Calculated properties

Ge3Sb4O12 [I-43d], Ge and Sb on each other's sites, charge: 0
functional: r²SCAN
formation energy of a pair of neighbouring anti-site defects: 2.82 eV

Sn5Te6 [R-3m], Sn and Te on each other's sites, charge: 0
functional: r2SCAN+rVV10
formation energy of a pair of neighbouring anti-site defects: 1.22 eV

SrRh6Sn3Sb [P-6m2], Sb and Sn on each other's sites, charge: 0
functional: r²SCAN
formation energy of a pair of neighbouring anti-site defects: 0.14 eV

wolframite-type MgWO4, Mg and W on each other's sites, charge: 0
functional: r²SCAN
formation energy of a pair of neighbouring anti-site defects: 4.34 eV

Ca4RuO6 [R-3c], Ca and Ru on each other's sites, charge: 0
functional: r²SCAN
formation energy of a pair of neighbouring anti-site defects: 3.27 eV

monoclinic GaTe [C2/m], Ga and Te on each other's sites, charge: 0
functional: r2SCAN+rVV10
formation energy of a pair of neighbouring anti-site defects: 2.76 eV

Gd6WO12 [R-3], Gd and W on each other's sites, charge: 0
functional: r²SCAN
formation energy of a pair of neighbouring anti-site defects: 1.95 eV